Crystal	Space group	Theory	Volume of the unit cell [Å³]	Number of atoms in the cell
Zr6PdAs2	P-62m, hexagonal	DFT (r2SCAN)	181.3	9
La2Au4Zn2AlGa	C222, orthorhombic	MACE-MPA-0 (machine-learned potential)	428.8	20